At the DFT-PBE level, rhombohedral CaPbF6 (calcium hexafluoroplumbate(IV)) in R-3 shows a total spin moment per formula unit of 0.00 μB. According to DFT (LDA), tetragonal Rh3CuNi4 in P4/mmm has a total magnetic moment of 0.00 μB per formula unit. At the DFT-PBEsol level, monoclinic Ba2LaRhO6 in C2/m shows a magnetic moment of 2.0 μB per formula unit. According to DFT (r2SCAN), tetragonal HgCd3Te4 in I-42m has a total magnetic moment of 0.00 μB per formula unit. At the BEEF-vdW level, tetragonal U2Ni2In in P4/mbm (remark: other calculations of this phase find no net moment) shows a total spin moment of 3.24 μB per formula unit. According to rev-vdW-DF2, monoclinic NaOH·H2O in Pc has a net magnetic moment of 0.00 μB per formula unit. At the hybrid DFT (HSE06) level, tetragonal Hf5MnCo4 in P4/mmm shows a magnetic moment of 3.28 μB/formula unit. According to r2SCAN+rVV10, rhombohedral Cu2MoI6 in R-3 (remark: another spin order may be lower) has a net magnetic moment of 2.04 μB per formula unit. According to r2SCAN+rVV10, monoclinic ScIn15Sb16 in Cm has a total spin moment of 0.00 μB/formula unit. According to r2SCANh, K2Sb4O11 in C2/m has a net magnetic moment of 0.00 μB/formula unit. According to DFT (r2SCAN), L10 CoPd has a net magnetic moment of 2.38 μB/formula unit. At the r2SCAN+rVV10 level, Tl2Pt2O7 in Fd-3m shows a magnetic moment of 0.00 μB/formula unit. According to r2SCAN+rVV10, Tl2ZnSnTe4 in I-42m has a magnetic moment of 0.00 μB/formula unit. At the hybrid DFT (HSE06) level, orthorhombic Ca2MnO4 (dicalcium manganate) in Pbam (remark: other calculations of this phase find no net moment) shows a magnetic moment of 3.00 μB per formula unit. According to rMS-RPBEl, tetragonal FeCoPt4Ni4 in P4mm (remark: another spin order may be lower) has a net moment of 9.61 μB/formula unit. At the r2SCAN+U level, tetragonal Sr2LaCu3O6 in P4/mmm shows a total spin moment of 0.00 μB/formula unit. At the r2SCAN+rVV10 level, rhombohedral Bi2PoTe2 in R-3m shows a magnetic moment per formula unit of 0.00 μB. According to DFT (r2SCAN), LaGaSb2 in C2221 has a total magnetic moment of 0.00 μB per formula unit. At the AM05 level, cubic BaSrIrNiO6 in F-43m (remark: another spin order may be lower) shows a net moment of 4.90 μB/formula unit. According to DFT (r2SCAN), cubic RbBaYWO6 in F-43m has a total magnetic moment of 0.00 μB per formula unit. At the DFT (r2SCAN) level, cubic strontium tin oxide shows a total spin moment of 0.00 μB/formula unit. According to DFT (r2SCAN), hexagonal Ca3SbBO3 in P63/mmc has a net moment m per formula unit of 0.00 Bohr magnetons. According to DFT (r2SCAN), orthorhombic GdCo2Ni2B in Cmm2 (remark: the magnetic order is undecided) has a total spin moment per formula unit of 4.97 μB. According to DFT (LDA), 2H-vanadium(IV) selenide (remark: other calculations of this phase find no net moment) has a net moment of 0.61 μB/formula unit.